Calculated properties

compound & symmetry & functional & result \\
\hline
trigonal Al₄As₂O₉ & #165 & hybrid DFT (HSE06) & computed minimum direct band gap 6.17 eV \\
RbK2OI & P4/mmm & hybrid DFT (HSE06) & computed electronic band gap 1.97 eV \\